First-principles data

HSE gives ilmenite-type ZnTiO₃ (R3̄) a volume of the conventional unit cell (hexagonal axes, 30 atoms) of 309.3 Å³ and a volume per atom of 10.31 Å³.

HSEsol+SOC gives Ba3RaTe4 (Pm-3m) a volume of the conventional unit cell (8 atoms) of 344.9 Å³.

GGA-PBE predicts that MgCu₂Sn (P6₃/mmc) has a volume of the conventional unit cell of 135.7 Å³ and a number of atoms in the cell of 8.

r²SCAN predicts that Ba3MgO (Pm-3m) has a volume of the conventional unit cell of 175.7 Å³ and a number of formula units Z of 1.

r²SCAN predicts that LaNi4Sn (Cmmm) has a volume of the conventional unit cell (Z = 2) of 190.2 Å³.

r²SCAN predicts that Ti₄MnAu₃ (P4/mmm) has a volume of the conventional unit cell of 127.9 Å³ and a number of formula units Z of 1.

r²SCAN+D3(BJ) gives V2ReS6 (Cm) a volume of the conventional unit cell (Z = 2) of 303.1 Å³.

PET-OMATPES (a learned potential that was trained on r²SCAN), at its own relaxed structure and not DFT's gives Cr3Si (Pm-3n) a volume of the conventional unit cell (Z = 2) of 90.16 Å³ and a volume per atom of 11.27 Å³.